crystal & symmetry & functional & remark & result \\
\hline
Zn$_{2}$Si (zinc silicide) & Fm$\bar{3}$m & DFT-PBEsol & - & unit cell volume 196.8 Å³; number of formula units Z 4 \\
Tl$_{2}$MnF$_{6}$ (thallium manganese fluoride) & P$\bar{3}$m1 & DFT-PBEsol & - & unit cell volume 139.7 Å³; number of atoms in the cell 9 \\
LaPdPb & P63mc & PET-OMAD-S (machine-learned potential) & - & unit cell volume 150.1 Å³; number of formula units Z 2 \\
Mg$_{2}$C$_{3}$ (magnesium carbide) & Pnnm & PET-OMAD-S (machine-learned potential) & - & unit cell volume (Z = 2) 124.7 Å³ \\
ScBe$_{3}$As$_{3}$ (scandium beryllium arsenide) & R$\bar{3}$ & r2SCAN+rVV10 & - & unit cell volume (hexagonal axes) 689.6 Å³; number of formula units Z 6 \\
intermetallic V$_{8}$Pt & I4/mmm & DFT-r2SCAN & - & unit cell volume (Z = 2) 240.8 Å³ \\
Y$_{7}$CaSi$_{8}$Te$_{24}$ & R3 & r2SCAN+rVV10 & - & unit cell volume (hexagonal axes, 120 atoms) 4037 Å³; volume per atom 33.64 Å³ \\
AlZr$_{2}$N MAX phase & - & PET-OMat-S (machine-learned potential) & - & unit cell volume (Z = 2) 132.6 Å³ \\
rock-salt HgS & - & DFT-PBE & - & unit cell volume (8 atoms) 173.5 Å³ \\
Ca3CdFe12Ti16O48 & R3 & r2SCAN+U & - & unit cell volume (hexagonal axes) 2508 Å³; number of atoms in the cell 240 \\
intermetallic CoPt$_{4}$ & I4/mmm & DFT-HSE06 & - & unit cell volume 147.9 Å³; number of formula units Z 2 \\
TiSi$_{2}$O$_{6}$ & C2 & DFT-PBE & - & unit cell volume 277.7 Å³; number of atoms in the cell 18 \\
ordered InAs$_{0.75}$Sb$_{0.25}$ & R3m & GFN1-xTB (tight binding) & - & unit cell volume (hexagonal axes) 712.9 Å³; number of atoms in the cell 24 \\
LaIrP (lanthanum iridium phosphide) & P6$_{3}$/mmc & DFT-PBEsol & - & unit cell volume (Z = 2) 121.3 Å³ \\
natalyite (VNaSi$_{2}$O$_{6}$) & - & vdW-DF2 & - & unit cell volume 452.0 Å³; number of formula units Z 4 \\
intermetallic EuPb$_{3}$ & Pm$\bar{3}$m & DFT-r2SCAN & - & unit cell volume (Z = 1) 120.0 Å³ \\
BaAgAsS4 & I-4 & DFT-HSE06 & - & unit cell volume (14 atoms) 435.2 Å³ \\
C$_{16}$H$_{4}$F$_{6}$P$_{2}$Se$_{2}$ & P$\bar{1}$ & rVV10 & doubtful: the cell isn't fully relaxed & unit cell volume 380.3 Å³; number of atoms in the cell 30; volume per atom 12.68 Å³ \\
perovskite VHoO$_{3}$ & - & DFT-r2SCAN & - & unit cell volume 221.4 Å³; number of formula units Z 4 \\
intermetallic MnCd & Pm$\bar{3}$m & DFT-PBE & - & unit cell volume 35.48 Å³; number of atoms in the cell 2; volume per atom 17.74 Å³ \\
NaFe4Sb12 & Im-3 & DFT-r2SCAN & - & unit cell volume (Z = 2) 783.7 Å³; volume per atom 23.05 Å³ \\
Mg$_{2}$Hg$_{3}$S$_{4}$Se & Imm2 & SevenNet-l3i5 (machine-learned potential) & - & unit cell volume 422.4 Å³; number of formula units Z 2; volume per atom 21.12 Å³ \\
CdSnN$_{2}$ (cadmium tin nitride) & R$\bar{3}$m & DFT-PBEsol & - & unit cell volume (hexagonal axes) 151.7 Å³; number of atoms in the cell 12 \\
wurtzite AlP & P63mc & DFT-PBE & - & unit cell volume 83.54 Å³; number of atoms in the cell 4 \\